compound & symmetry & system & method & remark & result & experiment \\
\hline
zinc telluride ZnTe & - & - & PBEsol+D3(BJ) & - & electron effective mass 0.09 electron masses & electron mass = 0.12 m_e (weighted average over directions) \\
Pt-Au-Ga compound PtAuGa4 & P4/mmm & - & r2SCAN meta-GGA & - & nearest neighbours (Pt–Ga) 2.56 Å; nearest neighbours (Au–Ga) 2.64 Å & - \\
Zn2BeSTe2 & P63mc & (11-20) biaxial strain, ε = -1.5% & r2SCAN meta-GGA & without LO-TO splitting & highest zone-center phonon 594 cm⁻¹ & - \\
CuY2P2O & C2/m & - & r2SCAN shifted to the HSE06 gap & - & refractive index at long wavelengths 3.88; electronic permittivity 15.0; refractive index at 589 nm 3.75; birefringence at long wavelengths 0.980; birefringence at 589 nm 0.472; onset of direct absorption at 1 per μm 0.49 eV & - \\
strontium silver scandium selenide SrAgScSe3 & P21/m & - & r2SCAN meta-GGA & - & volume 24.5 Å³ per atom & - \\
amorphous SiCaOxNy (Si:Ca = 60:40, O:N = 81:19) & - & - & r2SCAN with HSE06's shift & a learned potential made the glass & calculated Tauc gap 5.566 eV; refractive index at 633 nm 1.704 & - \\
Co6Ni3Cu & Amm2 & neutral Co vacancy (next to 7 Co, 1 Cu and 4 Ni), 30-atom cell, from the pure elements & BEEF-vdW & doubtful: it includes the strain energy of another functional's geometry & formation energy 1.42 eV & - \\
silver cobalt palladium oxide AgCoPdO4 & Imma & - & r2SCAN+U & - & hole mass (along b) 4.0 m_e; hole mass (along a) 6.9 m_e; hole mass (along c) 8.0 m_e & - \\
Al2CS & I-42d & Er substituting for Al (ErAl) & r2SCAN with HSE06 band edges & - & unpaired electrons outside 4f shells (charge +2) 0.00; unpaired electrons outside 4f shells (charge +1) 1; unpaired electrons outside 4f shells (charge 0) 0.00 & - \\
cotunnite (PbCl2) & Pnma & at 2 GPa & mTASK & - & calculated band gap 5.71 eV & PbCl2 (orthorhombic, Pnma) at ambient pressure: band gap = 4.88 eV (298 K) \\
calcium germanide Ca3Ge5 & Cmcm & - & r2SCAN meta-GGA & - & nearest neighbours (Ge–Ge) 2.60 Å; nearest neighbours (Ca–Ge) 2.98 Å & - \\
RbCrP2SeS6 & C2 & - & HSE06 hybrid DFT & - & calculated least direct gap 3.10 eV & - \\